Zr3N4 (R-3m), +0.8% biaxial strain in the (0001) plane; r2SCAN meta-GGA; out-of-plane strain ε⊥ for the (0001) orientation -0.737 %